Computed values

At the r2SCAN meta-GGA level, rhombohedral ScMoN₂ [R3̄m] shows a shear elastic modulus of 170 GPa and an elastic modulus of 417 GPa.